a-Si<sub>0.82</sub>Al<sub>0.18</sub>O<sub>x</sub> by r²SCAN+rVV10 (remark: a learned potential made the glass) → phonon entropy S<sub>ph</sub> (T = 300 K) 1.71 k_B per atom, ZPVE 103 meV per atom
tetragonal gadolinium sulfofluoride (GdSF) [P4/nmm, #129] by r²SCAN → heat capacity at 50 K and constant volume 14.4 J/(mol K), heat capacity at 100 K and constant volume 37.8 J/(mol K), heat capacity at 200 K and constant volume 60.6 J/(mol K), heat capacity at 298 K and constant volume 67.8 J/(mol K), heat capacity at 600 K and constant volume 72.9 J/(mol K), heat capacity at 1000 K and constant volume 74.1 J/(mol K)
hexagonal Co<sub>5</sub>Al [P-62m, #189] by PBEsol+DMFT → Sommerfeld constant 62.40 mJ/(mol K²)
InTiF6 [P-1] by r²SCAN+U → S<sub>vib</sub>(50 K) 18.4 J/(mol K), S<sub>vib</sub>(100 K) 60.0 J/(mol K), S<sub>vib</sub>(200 K) 140.0 J/(mol K), S<sub>vib</sub>(298 K) 203.2 J/(mol K), S<sub>vib</sub>(600 K) 329.6 J/(mol K), S<sub>vib</sub>(1000 K) 428.8 J/(mol K)
rhombohedral FeCo<sub>2</sub>Ni<sub>2</sub> [R3m, #160] by PBEsol+DMFT → Sommerfeld constant 86.30 mJ/(mol K²)
tetragonal PrCuAl<sub>3</sub> [I4mm, #107] by r²SCAN → S<sub>vib</sub>(50 K) 10.5 J/(mol K), S<sub>vib</sub>(100 K) 41.5 J/(mol K), S<sub>vib</sub>(200 K) 100.5 J/(mol K), S<sub>vib</sub>(298 K) 144.0 J/(mol K), S<sub>vib</sub>(600 K) 226.5 J/(mol K), S<sub>vib</sub>(1000 K) 289.5 J/(mol K)
FeB-type hafnium monosilicide (HfSi) by PBEsol → softest optical mode frequency at q = 0 (negative if unstable) 111.1 cm-1, mean linear expansion coefficient α at 300 K 7.226 10⁻⁶/K, mean Gruneisen parameter ⟨γ⟩ (300 K) 1.593, C<sub>p</sub> at 300 K 44.78 J/(mol K), standard entropy at 298.15 K 53.86 J/(mol K)
tetragonal La<sub>2</sub>ScAu<sub>3</sub>Al<sub>4</sub> [P-4m2, #115] by r²SCAN → energy above the hull (EAH) 67 meV per atom, E<sub>coh</sub> 4.38 eV per atom, electronic density of states at the Fermi level N(E<sub>F</sub>) 0.65 per eV per atom, Sommerfeld parameter γ from the bare DOS at E<sub>F</sub> 15.3 mJ/(mol K²), theoretical density 7.83 g/cc, spin-orbit-corrected formation energy per atom -0.760 eV per atom
tetragonal Y<sub>5</sub>Cu [P4/mmm, #123] by r²SCAN → energy above the hull (EAH) 59 meV per atom, E<sub>coh</sub> 4.10 eV per atom, electronic density of states at the Fermi level N(E<sub>F</sub>) 1.09 per eV per atom, Sommerfeld parameter γ from the bare DOS at E<sub>F</sub> 15.36 mJ/(mol K²), theoretical density 4.80 g/cc
monoclinic Zr<sub>2</sub>Nb<sub>2</sub>B<sub>3</sub> [C2/m, #12] by PBEsol+DMFT → Sommerfeld constant 7.665 mJ/(mol K²)
orthorhombic Ti<sub>4</sub>GeN<sub>2</sub>O [Amm2, #38] by PBEsol+DMFT → Sommerfeld constant 12.248 mJ/(mol K²)
cubic Lu<sub>2</sub>MnS<sub>4</sub> [Fd-3m, #227] by r²SCAN → S<sub>vib</sub>(50 K) 25.2 J/(mol K), S<sub>vib</sub>(100 K) 73.5 J/(mol K), S<sub>vib</sub>(200 K) 160.3 J/(mol K), S<sub>vib</sub>(298 K) 222.6 J/(mol K), S<sub>vib</sub>(600 K) 338.8 J/(mol K), S<sub>vib</sub>(1000 K) 427.0 J/(mol K)
orthorhombic MgBe<sub>2</sub>S<sub>3</sub> [Imm2, #44] by r²SCAN, harmonic → ω<sub>upper</sub>/ω<sub>lower</sub> of the lowest phonon gap (r2SCAN, 1 if none) 1.04, zero-point energy E<sub>ZP</sub> from r2SCAN phonons 63.5 meV per atom, lattice vibrational entropy (r2SCAN, T = 298 K) 111.0 J/(mol K)
Ti6C3O2 [C2/m] by PBEsol+DMFT → Sommerfeld constant 10.02 mJ/(mol K²)
monoclinic KBaB<sub>5</sub>O<sub>9</sub> [P2<sub>1</sub>/c, #14] by r²SCAN → heat capacity at 50 K and constant volume 43 J/(mol K), heat capacity at 100 K and constant volume 96 J/(mol K), heat capacity at 200 K and constant volume 168 J/(mol K), heat capacity at 298 K and constant volume 224 J/(mol K), heat capacity at 600 K and constant volume 322 J/(mol K), heat capacity at 1000 K and constant volume 366 J/(mol K)
RuRh2Co [R-3m], (11-20) surface, 4.0 Å film by PBEsol+DMFT → Sommerfeld constant 43.92 mJ/(mol K²)
Ta2VSnSe8 [P3m1], -3% uniaxial strain along [11-20], other dimensions held by PBEsol+DMFT → Sommerfeld constant 23.66 mJ/(mol K²)
triclinic C<sub>4</sub>H<sub>9</sub>NaO<sub>7</sub> [P-1, #2] by r²SCAN+rVV10 → heat capacity at 50 K and constant volume 52 J/(mol K), heat capacity at 100 K and constant volume 116 J/(mol K), heat capacity at 200 K and constant volume 191 J/(mol K), heat capacity at 298 K and constant volume 246 J/(mol K), heat capacity at 600 K and constant volume 351 J/(mol K), heat capacity at 1000 K and constant volume 418 J/(mol K)
tetragonal BaCoS<sub>2</sub> [P4/nmm, #129] by PBEsol+DMFT → Sommerfeld constant 22.748 mJ/(mol K²)
triclinic C<sub>8</sub>H<sub>6</sub>O<sub>6</sub>Pb [P-1, #2] by r²SCAN+rVV10 → S<sub>vib</sub>(50 K) 29 J/(mol K), S<sub>vib</sub>(100 K) 84 J/(mol K), S<sub>vib</sub>(200 K) 178 J/(mol K), S<sub>vib</sub>(298 K) 260 J/(mol K), S<sub>vib</sub>(600 K) 466 J/(mol K), S<sub>vib</sub>(1000 K) 668 J/(mol K)
tetragonal Sc<sub>9</sub>MgZr<sub>2</sub> [P4/mmm, #123] by r²SCAN → energy above the hull (EAH) 66 meV per atom, E<sub>coh</sub> 4.06 eV per atom, electronic density of states at the Fermi level N(E<sub>F</sub>) 1.12 per eV per atom, Sommerfeld parameter γ from the bare DOS at E<sub>F</sub> 31.6 mJ/(mol K²), theoretical density 3.46 g/cc
orthorhombic Cu<sub>2</sub>PdGe [Fmmm, #69] by r²SCAN → energy above the hull (EAH) 86 meV per atom, E<sub>coh</sub> 4.07 eV per atom, electronic density of states at the Fermi level N(E<sub>F</sub>) 0.34 per eV per atom, Sommerfeld parameter γ from the bare DOS at E<sub>F</sub> 3.20 mJ/(mol K²), theoretical density 9.57 g/cc
TaNbMo2 [Pmmm], -1% biaxial strain in the (010) plane by PBEsol+DMFT → Sommerfeld constant 6.088 mJ/(mol K²)
zinc blende germanium carbide (GeC) by PET-OMAD-S (machine-learned potential) → mean linear expansion coefficient α at 300 K 3.657 10⁻⁶/K, mean Gruneisen parameter ⟨γ⟩ (300 K) 0.841, C<sub>p</sub> at 300 K 33.28 J/(mol K), standard entropy at 298.15 K 29.28 J/(mol K)